Simulation summary

r2SCAN meta-GGA predicts that Sc11Ge10 (I4/mmm, #139) has a ΔE_hull of 17 meV atom⁻¹, a cohesive energy (E_coh) of 4.85 eV per atom, an electronic DOS g(E_F) of 0.51 per eV per atom, an unrenormalized Sommerfeld coefficient γ_0 of 25.0 mJ/(mol K²) and a ρ_calc of 5.02 g/cm3.
r2SCAN meta-GGA predicts that LaYIn4 (Imm2, #44) has a ΔE_hull of 28 meV atom⁻¹, a cohesive energy (E_coh) of 3.55 eV per atom, an electronic DOS g(E_F) of 0.55 per eV per atom, an unrenormalized Sommerfeld coefficient γ_0 of 7.74 mJ/(mol K²) and a ρ_calc of 7.01 g/cm3.